DFT results

SrFeNO2 (P4/mmm); r2SCAN (remark: another spin order may be lower); magnetic moment 2.64 μB per formula unit
Li7Ni2Rh5B4 (C2/m); r2SCAN; magnetic moment 0.00 μB per formula unit
LiCu2Cd2In3Se8 (Pmm2); r²SCAN+rVV10; magnetic moment 0.00 μB per formula unit
MgRuPt6 (C2/m); r2SCAN; magnetic moment 2.65 μB per formula unit
CaV5O7 (Cmcm); HSE06; magnetic moment 1.00 μB per formula unit
TlFe(CO3)(SeO3) (P1); r²SCAN+U+rVV10; magnetic moment 0.00 μB per formula unit
NaLa23V7O44(PO4) (P1); HSE06 (remark: the magnetic order is undecided); magnetic moment 14.00 μB per formula unit
L12 CuNi3; PBE; magnetic moment 1.49 μB per formula unit